formula; space group; theory; result; experimental value
YScIn2; No. 65; r²SCAN; "E above hull 34 meV per atom; atomisation energy per atom 3.79 eV/atom; total density of states (TDOS) at E_F 0.54 per eV per atom; unrenormalized Sommerfeld coefficient γ_0 5.08 mJ/(mol K²); density 6.18 g/cm3"; -
Rb4AgNp3O12; No. 229; r²SCAN+U; "E above hull 17 meV per atom; total density of states (TDOS) at E_F 0.16 per eV per atom; unrenormalized Sommerfeld coefficient γ_0 7.6 mJ/(mol K²); density 7.03 g/cm3; density of states at the Fermi energy including spin-orbit interaction 0.19 per eV per atom"; -
Hg2B2F7; No. 2; r²SCAN+rVV10; "E above hull 14 meV per atom; atomisation energy per atom 4.32 eV/atom; total density of states (TDOS) at E_F 0.04 per eV per atom; unrenormalized Sommerfeld coefficient γ_0 0.9 mJ/(mol K²); density 5.72 g/cm3; formation energy with SOC -2.468 eV/atom"; -
Tl5TaSe6; No. 12; r²SCAN+rVV10; "E above hull 34 meV per atom; atomisation energy per atom 3.57 eV/atom; total density of states (TDOS) at E_F 0.25 per eV per atom; unrenormalized Sommerfeld coefficient γ_0 7.1 mJ/(mol K²); density 8.45 g/cm3; formation energy with SOC -0.494 eV/atom"; -
YCu6In6; No. 71; r²SCAN; "E above hull 0.0 meV per atom; atomisation energy per atom 3.42 eV/atom; total density of states (TDOS) at E_F 0.22 per eV per atom; unrenormalized Sommerfeld coefficient γ_0 6.8 mJ/(mol K²); density 8.50 g/cm3"; -
RhPd2Al4; No. 65; r²SCAN; "E above hull 56 meV per atom; atomisation energy per atom 4.85 eV/atom; total density of states (TDOS) at E_F 0.28 per eV per atom; unrenormalized Sommerfeld coefficient γ_0 4.69 mJ/(mol K²); density 6.62 g/cm3"; -
La3AgAl3Ge2; No. 189; r²SCAN; "E above hull 63 meV per atom; atomisation energy per atom 4.33 eV/atom; total density of states (TDOS) at E_F 0.46 per eV per atom; unrenormalized Sommerfeld coefficient γ_0 9.72 mJ/(mol K²); density 5.93 g/cm3"; -
Ba2RhAuZn6; No. 225; r²SCAN; "E above hull 80 meV per atom; atomisation energy per atom 2.52 eV/atom; total density of states (TDOS) at E_F 0.40 per eV per atom; unrenormalized Sommerfeld coefficient γ_0 9.4 mJ/(mol K²); density 6.79 g/cm3; formation energy with SOC -0.353 eV/atom"; -
ScNi2Sn; No. 194; r²SCAN; "E above hull 16 meV per atom; atomisation energy per atom 4.67 eV/atom; total density of states (TDOS) at E_F 0.57 per eV per atom; unrenormalized Sommerfeld coefficient γ_0 5.40 mJ/(mol K²); density 7.39 g/cm3; formation energy with SOC -0.523 eV/atom"; -
Ba2RhGe; R3m; r²SCAN+rVV10; "E above hull 51 meV per atom; atomisation energy per atom 4.13 eV/atom; total density of states (TDOS) at E_F 1.00 per eV per atom; unrenormalized Sommerfeld coefficient γ_0 9.40 mJ/(mol K²); density 5.17 g/cm3"; -
Zn2Ga3Al; Cmmm; r²SCAN; "E above hull 142 meV per atom; atomisation energy per atom 2.37 eV/atom; total density of states (TDOS) at E_F 0.39 per eV per atom; unrenormalized Sommerfeld coefficient γ_0 5.46 mJ/(mol K²); density 6.01 g/cm3"; -
Sc12Co6Ag; No. 204; r²SCAN; "E above hull 72 meV per atom; atomisation energy per atom 4.34 eV/atom; total density of states (TDOS) at E_F 0.72 per eV per atom; unrenormalized Sommerfeld coefficient γ_0 32.3 mJ/(mol K²); density 4.63 g/cm3"; -
AmI3; R-3; r²SCAN+rVV10; "E above hull 25 meV per atom; atomisation energy per atom 3.08 eV/atom; total density of states (TDOS) at E_F 0.61 per eV per atom; unrenormalized Sommerfeld coefficient γ_0 5.76 mJ/(mol K²); density 5.91 g/cm3; formation energy with SOC -1.343 eV/atom"; density = 6.35 g/cm³ (BiI3 type)
Sc2NiGa8; No. 123; r²SCAN; "E above hull 0.0 meV per atom; atomisation energy per atom 3.71 eV/atom; total density of states (TDOS) at E_F 0.29 per eV per atom; unrenormalized Sommerfeld coefficient γ_0 7.5 mJ/(mol K²); density 6.56 g/cm3"; -
Sr3MgGa2; No. 123; r²SCAN; "E above hull 89 meV per atom; atomisation energy per atom 2.41 eV/atom; total density of states (TDOS) at E_F 0.63 per eV per atom; unrenormalized Sommerfeld coefficient γ_0 8.82 mJ/(mol K²); density 3.75 g/cm3"; -
Ba3NiRuIrO9; No. 164; r²SCAN+U; "E above hull 9 meV per atom; total density of states (TDOS) at E_F 0.33 per eV per atom; unrenormalized Sommerfeld coefficient γ_0 11.6 mJ/(mol K²); density 7.39 g/cm3; formation energy with SOC -2.073 eV/atom"; -